Simulation summary

YZr$_3$Ir$_2$ (Pmc2$_1$, no. 26) by r²SCAN → interband ε$_2$ averaged over 800–2500 nm 29
Y$_4$PdZn$_2$Al (R-3m, no. 166) by r²SCAN → interband ε$_2$ averaged over 800–2500 nm 26
Hf$_3$Pd$_2$AuAl$_3$ (P-62m, no. 189) by r²SCAN → interband ε$_2$ averaged over 800–2500 nm 35
TiTa$_2$Mn$_3$ (P4/mmm, no. 123) by r²SCAN → interband ε$_2$ averaged over 800–2500 nm 18
RuPdZnGa (Pmmm, no. 47) by r²SCAN → interband ε$_2$ averaged over 800–2500 nm 17
NiIr$_2$Pd (R-3m, no. 166) by r²SCAN → interband ε$_2$ averaged over 800–2500 nm 85
Zr6NiP2 (P-62m) by r²SCAN → interband ε$_2$ averaged over 800–2500 nm 39
Hf5Pd9P7 (Amm2) by r²SCAN → interband ε$_2$ averaged over 800–2500 nm 28
Ti6Ru5Ir (Immm) by r²SCAN → interband ε$_2$ averaged over 800–2500 nm 24
ZrIr$_2$ (I4$_1$/amd, no. 141) by r²SCAN → interband ε$_2$ averaged over 800–2500 nm 31
La$_3$Ge$_3$Cl$_2$ (C2/m, no. 12) by r²SCAN+rVV10 → interband ε$_2$ averaged over 800–2500 nm 9.8
MgPd$_3$B (Cc, no. 9) by r²SCAN → interband ε$_2$ averaged over 800–2500 nm 36